{"formula": "NbPt", "sg": "P4/mmm", "xc": "DFT-HSE06", "unit-cell volume [Å³]": 31.93, "number of atoms in the cell": 2}
{"formula": "ZnP", "sg": "#61", "xc": "DFT-r2SCAN", "unit-cell volume (16 atoms) [Å³]": 274.7}
{"formula": "AlGaIn2P3Sb", "sg": "#25", "xc": "PET-OMat-S (machine-learned potential)", "unit-cell volume [Å³]": 205.1, "number of formula units Z": 1}
{"formula": "W2CO2", "sg": "#187", "xc": "DFT-r2SCAN", "unit-cell volume [Å³]": 174.3, "number of atoms in the cell": 15}